Simulation summary

## hexagonal AuSn(10-11) deposited on rhombohedral cadmium cyanamide (11-20)
r2SCAN+rVV10 with HSE06 band edges results
remark: this method failed a lab check: a barrier's change between two metals on one substrate
φBn: 1.98 eV
φBp: 1.62 eV

## gold(111)/beryllium oxide (11−20) interface
r2SCAN+rVV10 with HSE06 band edges results
φBn: 6.03 eV

## titanium nitride (001)/zinc fluoride (100) interface
r2SCAN+rVV10 with HSE06 band edges results
φBn: 1.26 eV

## cubic SrMg(110) deposited on cubic strontium fluoride (110)
r2SCAN+rVV10 with HSE06 band edges results
remark: this method failed a lab check: a barrier's change between two metals on one substrate
φBn: 1.26 eV
φBp: 7.81 eV